r2SCAN meta-GGA run on Ti2Rh2In (space group No. 127) finished: D(E_F) = 0.77 per eV per atom
r²SCAN+U run on NaMn3(CO3)4 (space group R32) finished: D(E_F) = 0.25 per eV per atom
r2SCAN meta-GGA run on Ca3Pt2Si4 (space group No. 12) finished: D(E_F) = 0.26 per eV per atom
r2SCAN meta-GGA run on La2Pt3In5 (space group No. 36) finished: D(E_F) = 0.56 per eV per atom
r2SCAN meta-GGA run on In3Sn (space group No. 225) finished: D(E_F) = 0.43 per eV per atom
r2SCAN meta-GGA run on NaCaPt2P2 (space group No. 26) finished: D(E_F) = 0.32 per eV per atom
r2SCAN meta-GGA run on ScMo6S8 (space group No. 148) finished: D(E_F) = 0.32 per eV per atom
r²SCAN+rVV10 run on LaSnSb2 (space group No. 123) finished: D(E_F) = 0.57 per eV per atom
r2SCAN meta-GGA run on Ba2Pt5B4 (space group C2/m) finished: D(E_F) = 0.20 per eV per atom
r2SCAN meta-GGA run on Hf2AgGa3 (space group No. 8) finished: D(E_F) = 0.35 per eV per atom
r2SCAN meta-GGA run on BeAlB (space group No. 216) finished: D(E_F) = 0.013 per eV per atom
r2SCAN meta-GGA run on Hf2Zn3Ga (space group No. 25) finished: D(E_F) = 0.39 per eV per atom
r2SCAN meta-GGA run on La5Au2C2 (space group No. 55) finished: D(E_F) = 0.72 per eV per atom
r2SCAN meta-GGA run on MgPdAl3 (space group No. 62) finished: D(E_F) = 0.27 per eV per atom
r²SCAN+rVV10 run on La10Sb3Se7 (space group No. 12) finished: D(E_F) = 0.50 per eV per atom
r²SCAN+rVV10 run on BaLaS2 (space group P63/mmc) finished: D(E_F) = 0.47 per eV per atom
r2SCAN meta-GGA run on Re3Fe2 (space group No. 213) finished: D(E_F) = 0.81 per eV per atom
r2SCAN meta-GGA run on HfRhP (space group No. 62) finished: D(E_F) = 0.065 per eV per atom
r2SCAN meta-GGA run on Hf5In2Al (space group No. 139) finished: D(E_F) = 0.82 per eV per atom
r2SCAN meta-GGA run on YZr2Ni (space group P4mm) finished: D(E_F) = 0.72 per eV per atom
r2SCAN meta-GGA run on AlB2-type ScB2 finished: D(E_F) = 0.28 per eV per atom
r2SCAN meta-GGA run on Sc2VPt9 (space group P4/mmm) finished: D(E_F) = 0.65 per eV per atom
r2SCAN meta-GGA run on Sr3Pt2Si4 (space group No. 12) finished: D(E_F) = 0.26 per eV per atom
r2SCAN meta-GGA run on Mg6PdAu5 (space group No. 71) finished: D(E_F) = 0.28 per eV per atom
r2SCAN meta-GGA run on Pd8Al17Si4 (space group I41/a) finished: D(E_F) = 0.27 per eV per atom
r2SCAN meta-GGA run on HfNi2ZnAl4 (space group No. 139) finished: D(E_F) = 0.38 per eV per atom
r2SCAN meta-GGA run on La2Pt4GaP3 (space group No. 115) finished: D(E_F) = 0.36 per eV per atom
r2SCAN meta-GGA run on LaCuAsP (space group No. 44) finished: D(E_F) = 0.20 per eV per atom
r2SCAN meta-GGA run on Ti8RhPd3 (space group P4/mmm) finished: D(E_F) = 0.61 per eV per atom
r2SCAN meta-GGA run on CrP4 (space group C2/m) finished: D(E_F) = 0.24 per eV per atom
r2SCAN meta-GGA run on Mg5In2Ga5 (space group No. 12) finished: D(E_F) = 0.34 per eV per atom
r2SCAN meta-GGA run on CuPt4Se8 (space group F-43m) finished: D(E_F) = 0.39 per eV per atom